Simulation summary

ZnIrBa$_{3}$ [P2$_{1}$/m, No. 11] by r²SCAN+rVV10 → field gradient Vzz (Zn) -6.78 ×10²¹ V/m², field gradient's asymmetry (Zn) 0.07, quadrupole coupling size (Zn) 20.0 MHz, highest NQR line (Zn) 5.99 MHz
PuHo$_{2}$Cs$_{2}$Se$_{6}$ [C2/m, No. 12] by r²SCAN+rVV10 → field gradient Vzz (Cs) -11.7 ×10²¹ V/m², field gradient's asymmetry (Cs) 0.05, quadrupole coupling size (Cs) 0.971 MHz, highest NQR line (Cs) 0.208 MHz
NiZnGeO$_{4}$ [Cmcm, No. 63] by r²SCAN+U → field gradient Vzz (Zn) 7.19 ×10²¹ V/m², field gradient's asymmetry (Zn) 0.89, quadrupole coupling size (Zn) 21.2 MHz, highest NQR line (Zn) 5.71 MHz, field gradient Vzz (Ni) -2.67 ×10²¹ V/m², field gradient's asymmetry (Ni) 0.20
NH$_{4}$PbCl$_{3}$ [R3, No. 146] by DFT-r2SCAN → field gradient Vzz (Cl) 7.60 ×10²¹ V/m², field gradient's asymmetry (Cl) 0.55, quadrupole coupling size (Cl) 15.0 MHz, highest NQR line (Cl) 7.87 MHz
Ga$_{9}$Ru$_{5}$Ca$_{2}$ [I4/mmm, No. 139] by DFT-r2SCAN → field gradient Vzz (Ca) -4.55 ×10²¹ V/m², field gradient's asymmetry (Ca) 0.95, quadrupole coupling size (Ca) 4.49 MHz, highest NQR line (Ca) 0.869 MHz
BaIrZn2In [P4/mmm] by DFT-r2SCAN → field gradient Vzz (Ba) -1.34 ×10²¹ V/m², field gradient's asymmetry (Ba) 0.00, quadrupole coupling size (Ba) 7.64 MHz, highest NQR line (Ba) 3.82 MHz, field gradient Vzz (Zn) -15.4 ×10²¹ V/m², field gradient's asymmetry (Zn) 0.07
KSb3O4Cl2 [Amm2] by DFT-r2SCAN → field gradient Vzz (K) 1.07 ×10²¹ V/m², field gradient's asymmetry (K) 0.61, quadrupole coupling size (K) 1.56 MHz, highest NQR line (K) 0.826 MHz, field gradient Vzz (O) -8.42 ×10²¹ V/m², field gradient's asymmetry (O) 0.20
Ti6FeS2 [P-62m] by DFT-r2SCAN → field gradient Vzz (Fe) 8.57 ×10²¹ V/m², field gradient's asymmetry (Fe) 0.00, field gradient Vzz (S) -2.44 ×10²¹ V/m², field gradient's asymmetry (S) 0.00, quadrupole coupling size (S) 4.09 MHz, highest NQR line (S) 2.05 MHz
ReLiCsCl$_{6}$ [P312, No. 149] by r²SCAN+rVV10 → field gradient Vzz (Cl) 14.8 ×10²¹ V/m², field gradient's asymmetry (Cl) 0.16, quadrupole coupling size (Cl) 29.3 MHz, highest NQR line (Cl) 14.7 MHz
AgInGeS3 [Cmcm] by DFT-r2SCAN → field gradient Vzz (Ag) -17.5 ×10²¹ V/m², field gradient's asymmetry (Ag) 0.06, field gradient Vzz (In) 12.1 ×10²¹ V/m², field gradient's asymmetry (In) 0.03, quadrupole coupling size (In) 226 MHz, highest NQR line (In) 37.7 MHz
ZrAg$_{2}$TeO$_{6}$ [R$\bar{3}$, No. 148] by DFT-r2SCAN → field gradient Vzz (Ag) 5.46 ×10²¹ V/m², field gradient's asymmetry (Ag) 0.00, field gradient Vzz (Zr) -0.058 ×10²¹ V/m², field gradient's asymmetry (Zr) 0.00, quadrupole coupling size (Zr) 0.245 MHz, highest NQR line (Zr) 0.073 MHz
HfCuYS$_{4}$ [Imma, No. 74] by DFT-r2SCAN → field gradient Vzz (Hf) -10.2 ×10²¹ V/m², field gradient's asymmetry (Hf) 0.36, quadrupole coupling size (Hf) 831 MHz, highest NQR line (Hf) 176 MHz